Task: estimate the PW91 result for tetragonal CoNi3Si8 [No. 123] (remark: doubtful: it includes the strain energy of another functional's geometry).
Answer: energy of formation -0.38 eV per atom

Q: What does DFT-PBEsol give for orthorhombic HfZrTi2S8 [No. 25]?
A: The energy of formation is -1.13 eV per atom.

Task: estimate the r2SCAN+rVV10 result for orthorhombic SiOF2 [No. 19].
Answer: energy of formation -3.29 eV per atom

Task: estimate the HSEsol result for rhombohedral KAg2I3 [No. 160].
Answer: energy of formation -0.74 eV per atom

Task: estimate the DFT-PBEsol result for SrPd2Si2 [I4/mmm].
Answer: energy of formation -0.80 eV per atom

Q: What does r2SCAN+rVV10 give for Ar2K3F3 [Immm]?
A: The energy of formation is -2.20 eV per atom.

Task: estimate the DFT-r2SCAN result for Cu2Cd3Ni2O8 [C2/m].
Answer: energy of formation -0.97 eV per atom

Q: What does DFT-r2SCAN give for tetragonal KNiO [No. 139]?
A: The energy of formation is -1.01 eV per atom.

Q: What does DFT-PBE give for monoclinic HgMg3Zn2S4Se2 [No. 8]?
A: The energy of formation is -0.96 eV per atom.

Q: What does DFT-r2SCAN give for CaEu4N3 [R3m]?
A: The energy of formation is -1.00 eV per atom.

Task: estimate the DFT-PBEsol result for trigonal LaSi2Ge2 [No. 164].
Answer: energy of formation -0.30 eV per atom

Q: What does DFT-r2SCAN give for tetragonal Rh4Sn7 [No. 107]?
A: The energy of formation is -0.31 eV per atom.

Q: What does DFT-r2SCAN give for orthorhombic Pt2SiP [No. 31]?
A: The energy of formation is -0.46 eV per atom.

Task: estimate the r2SCAN+rVV10 result for rhombohedral AgBiHgI6 [No. 146].
Answer: energy of formation -0.39 eV per atom

Q: What does r2SCANh give for rhombohedral LuCd2TaO6 [No. 146]?
A: The energy of formation is -2.58 eV per atom.

Task: estimate the optB88-vdW result for C15 CaAl2 [No. 227].
Answer: energy of formation -0.41 eV per atom
Measurements on it find a formation enthalpy of -100 kJ/mol, or -0.346 eV/atom.

Q: What does DFT-r2SCAN give for VMn [Pm-3m]?
A: The energy of formation is -0.22 eV per atom.

Task: estimate the MACE-MPA-0 (machine-learned potential) result for orthorhombic CaSSe4 [No. 63].
Answer: energy of formation -0.48 eV per atom

Task: estimate the r2SCAN+U+rVV10 result for tetragonal Cs6Fe2Cl7F5 [No. 123].
Answer: energy of formation -2.30 eV per atom

Task: estimate the DFT-PBEsol result for hexagonal Sr2PtGaGe2 [No. 187].
Answer: energy of formation -0.71 eV per atom

Q: What does DFT-PBEsol give for LuAuSn [F-43m]?
A: The energy of formation is -0.84 eV per atom.

Q: What does DFT-PBE give for cubic LiTi [No. 221] (non-spin-polarized)?
A: The energy of formation is 0.50 eV per atom.

Q: What does r2SCAN+U+rVV10 give for Ca2FeO3Br [P4/nmm]?
A: The energy of formation is -2.55 eV per atom.

Task: estimate the SCAN result for rhombohedral ZrVC2 [No. 160] (remark: doubtful: it includes the strain energy of another functional's geometry).
Answer: energy of formation -0.11 eV per atom

Q: What does DFT-HSE06 give for monoclinic barium bismuth oxide [No. 12]?
A: The energy of formation is -1.78 eV per atom.

Q: What does r2SCAN+rVV10 give for trigonal RbBaAlF6 [No. 156]?
A: The energy of formation is -3.91 eV per atom.

Q: What does r2SCAN+rVV10 give for cubic Yb3PbO [No. 221]?
A: The energy of formation is -1.76 eV per atom.

Q: What does HSE06+D3 give for triclinic H4POBr [No. 1]?
A: The energy of formation is -0.50 eV per atom.

Q: What does r2SCAN+rVV10 give for BaOs4Sb12 [Im-3]?
A: The energy of formation is -0.24 eV per atom.

Task: estimate the r2SCAN+U+rVV10 result for tetragonal NaCrCl3 [No. 140].
Answer: energy of formation -1.55 eV per atom

Task: estimate the DFT-PBE result for monoclinic Cs2BaVI6 [No. 14].
Answer: energy of formation -1.28 eV per atom

Task: estimate the DFT-r2SCAN result for hexagonal YBe5 [No. 191].
Answer: energy of formation -0.12 eV per atom